First-principles data

Within DD-r2SCANH, a Mo substitutional on Ta in wolframite indium tantalate (#13) (1 in 4) is found to have a calculated gap between filled and empty levels of 2.577 eV, a net spin moment of the cell of 1 μB and a largest spin moment on one atom of 0.836 μB.
MgPbSn4Se6 (P2/m) was studied in optB88-vdW (remark: doubtful: the k-points may have missed a band edge, or a crossing of bands), where its calculated gap between filled and empty levels equals 0.123 eV.
A vanadium substitutional on Pt in 1T-platinum disulfide (11.1% V) was studied in r2SCAN+D3(BJ) (remark: doubtful: the moment doesn't fit the electron count, so bands are partly filled on this k-mesh), where its calculated gap between filled and empty levels equals 0.000 eV.
Within DFT-r2SCAN, V substituting for Ta (site 1 of 2) in CuTaO3 (C2/m) (12.5% V) is found to have a calculated gap between filled and empty levels of 0.697 eV.
tetragonal HgGeSb$_{2}$ (#122) was studied in DFT-HSE06, where its calculated gap between filled and empty levels equals 0.088 eV.
monoclinic Hg$_{7}$Se$_{3}$Te$_{4}$ (#8) was studied in DFT-HSE06, where its calculated gap between filled and empty levels equals 0.041 eV.
In2NP (Pmm2) was studied in HISS+SOC, where its calculated gap between filled and empty levels equals 0.189 eV.
Within vdW-DF2, a neutral vacancy on the Sb sublattice in rhombohedral ordered Ga$_{0.75}$Al$_{0.25}$P$_{0.75}$Sb$_{0.25}$ (#160) (32-atom cell) (remark: doubtful: the moment doesn't fit the electron count, so bands are partly filled on this k-mesh) is found to have a calculated gap between filled and empty levels of 0.000 eV.
Within r2SCAN+rVV10, a neutral Pd vacancy in YPd3Se4 (Pm-3n) (32-atom cell) is found to have a calculated gap between filled and empty levels of 0.000 eV.
A neutral vacancy on the Br sublattice (site 2 of 2) in orthorhombic Tl$_{2}$PdClBr$_{3}$ (#38) (28-atom cell) was studied in DD-PBE0, where its calculated gap between filled and empty levels equals 2.364 eV, its net spin moment of the cell equals 1 μB and its largest spin moment on one atom equals 0.706 μB.
Within DFT-HSE06, a Zn substitutional on In in triclinic InAuZrTe$_{3}$ (#2) (1 in 6) is found to have a calculated gap between filled and empty levels of 0.000 eV.
Within DFT-r2SCAN, Na substituting for Hg in AgCuHgGeTe4 (I-4) (1 in 5) is found to have a calculated gap between filled and empty levels of 0.000 eV.
tetragonal HfSiS (#129) was studied in DFT-PBEsol, where its calculated gap between filled and empty levels equals 0.000 eV.
Within r2SCAN+D4, a neutral Al antisite on the Sb site (site 2 of 3) in orthorhombic Ga$_{6}$AlAsSb$_{6}$ (#44) (28-atom cell) is found to have a calculated gap between filled and empty levels of 0.000 eV.
Within mTASK, a neutral vacancy on the In sublattice (site 1 of 3) in orthorhombic ordered In$_{0.5}$Al$_{0.5}$P$_{0.5}$Sb$_{0.5}$ (#25) (24-atom cell) is found to have a calculated gap between filled and empty levels of 0.000 eV.